According to r²SCANh, hexagonal Al3 Er1 N4 O3 Si1 Sr1 (P6₃mc, no. 186) (remark: 4f levels left out) has a calculated least direct gap of 3.65 eV and a calculated band gap with spin-orbit coupling of 3.65 eV.
At the DFT-HSE06 level, tetragonal Al4 Cu1 Ni5 (P4/mmm, no. 123) shows a calculated band gap of 0.00 eV.
At the r²SCAN+U+rVV10 level, hexagonal Br3 Mo1 (P6₃/mcm, no. 193) (temperature: 600 K) shows a frequency below which heat is carried (50%) of 48 cm-1 and a frequency below which heat is carried (90%) of 212 cm-1.
At the DFT-r2SCAN level, tetragonal Ag4 Ca2 In1 Sn3 (P4̄m2, no. 115) shows a states at the Fermi level of 0.42 per eV per atom.
At the r²SCAN with HSE06 band edges level, a Mg_Ga center in cubic ordered Ga₀.₇₅Al₀.₂₅P (P4̄3m, no. 215) shows a transition level above valence band (0/-1) of 0.08 eV and a transition level below conduction band (0/-1) of 2.22 eV.
At the HSEsol level, orthorhombic Ba2 Bi1 In1 S5 (Cmc2₁, no. 36) shows a calculated least direct gap of 2.76 eV.
According to r²SCAN+rVV10, Ce2GeCl2 (P-3m1) has a field gradient Vzz (Ge) of -0.86 ×10²¹ V/m², a field gradient's asymmetry (Ge) of 0.00, a quadrupole coupling size (Ge) of 4.07 MHz, a highest NQR line (Ge) of 0.678 MHz, a field gradient Vzz (Cl) of -1.42 ×10²¹ V/m² and a field gradient's asymmetry (Cl) of 0.00.
At the DFT-r2SCAN level, trigonal Bi1 Ge1 O6 Sb1 (P312, no. 149) shows a bulk modulus of 159 GPa.
At the RPBE level, cubic B6 Nd1 (Pm3̄m, no. 221) shows a bulk modulus of 168 GPa. As measured, it has a bulk modulus of 205 GPa (single crystal, 200 K, ultrasonic).
At the r²SCAN+SOC level, triclinic In2 S1 Se3 Zn1 (P1, no. 1) shows a undoped Seebeck coefficient with scattering by density of states (900 K) of -844 μV/K.
At the r²SCAN with HSE06 band edges level, a K_Ba center in monoclinic Al1 Ba1 Nb1 O5 (C2/c, no. 15) (growth conditions most conducive to defect formation) (remark: further charges may be stable) shows a formation energy with Fermi level in mid gap of 0.35 eV.
According to r²SCAN+rVV10, Sr2Hg2Nb3O10 (I4/mmm) has a least plasma energy over polarisations of 0.08 eV, a ratio of the second-greatest to the greatest of the three principal plasma energies of 1, a share of sunlight that a flat surface absorbs of 68 %, a transmittance of daylight through a film 10 nm thick of 88 %, a plasmonic quality −ε1/ε2 at 633 nm of 0.00 and a reflectance at 633 nm of 10 %.